Crystal  Space group  Functional  Result
C10H15NO  P21  r2SCAN + spin-orbit coupling  valence spin splitting 0.00 meV; conduction spin splitting 0.00 meV
SrCaYBiO6  P-1  r2SCAN + spin-orbit coupling  valence spin splitting 0.00 meV; valence spin splitting coefficient α 0.00 eV Å; conduction spin splitting 0.00 meV; conduction spin splitting coefficient α 0.00 eV Å
BaS3  Aea2  r2SCAN + spin-orbit coupling  valence spin splitting 0.00 meV; conduction spin splitting 0.00 meV
ordered K2CuSb0.5As0.5  Amm2  r2SCAN + spin-orbit coupling  valence spin splitting 0.00 meV; conduction spin splitting 0.00 meV; conduction spin splitting coefficient α 0.14 eV Å
C22H26Br2N2O2  P-1  r2SCAN + spin-orbit coupling  valence spin splitting 0.00 meV; valence spin splitting coefficient α 0.00 eV Å; conduction spin splitting 0.00 meV; conduction spin splitting coefficient α 0.00 eV Å
CeSrCs2O4  P2/m  r2SCAN + spin-orbit coupling  valence spin splitting 0.00 meV; valence spin splitting coefficient α 0.00 eV Å; conduction spin splitting 0.00 meV; conduction spin splitting coefficient α 0.00 eV Å
InZnSbF6  P3  r2SCAN + spin-orbit coupling  valence spin splitting 1 meV; conduction spin splitting 180 meV
AgHfO5As  C2/c  r2SCAN + spin-orbit coupling  valence spin splitting 0.00 meV; valence spin splitting coefficient α 0.00 eV Å; conduction spin splitting 0.00 meV; conduction spin splitting coefficient α 0.00 eV Å
Li2NaSbCl8  P-1  r2SCAN + spin-orbit coupling  valence spin splitting 0.00 meV; valence spin splitting coefficient α 0.00 eV Å; conduction spin splitting 0.00 meV; conduction spin splitting coefficient α 0.00 eV Å
C10H18BF3NO3PS  P-1  r2SCAN + spin-orbit coupling  valence spin splitting 0.00 meV; valence spin splitting coefficient α 0.00 eV Å; conduction spin splitting 0.00 meV; conduction spin splitting coefficient α 0.00 eV Å
α-TiNBr  -  r2SCAN + spin-orbit coupling  valence spin splitting 0.00 meV; valence spin splitting coefficient α 0.00 eV Å; conduction spin splitting 0.00 meV; conduction spin splitting coefficient α 0.00 eV Å
SnAgYSe3  Cmcm  r2SCAN + spin-orbit coupling  valence spin splitting 0.00 meV; valence spin splitting coefficient α 0.00 eV Å; conduction spin splitting 0.00 meV; conduction spin splitting coefficient α 0.00 eV Å
C14H17NO5  P21  r2SCAN + spin-orbit coupling  valence spin splitting 0.00 meV; conduction spin splitting 0.00 meV
Ga3Tl2RbF12  R-3m  r2SCAN + spin-orbit coupling  valence spin splitting 0.00 meV; valence spin splitting coefficient α 0.00 eV Å; conduction spin splitting 0.00 meV; conduction spin splitting coefficient α 0.00 eV Å
ZnCaO2  Pna21  r2SCAN + spin-orbit coupling  valence spin splitting 0.00 meV; conduction spin splitting 0.00 meV
K2TlPaS4  P2/m  r2SCAN + spin-orbit coupling  valence spin splitting 0.00 meV; valence spin splitting coefficient α 0.00 eV Å; conduction spin splitting 0.00 meV; conduction spin splitting coefficient α 0.00 eV Å